Simulation summary

Ti3Se4Te2 [P3m1] | r2SCAN+D3(BJ) | unit cell volume: 212.5 Å³ | number of formula units Z: 1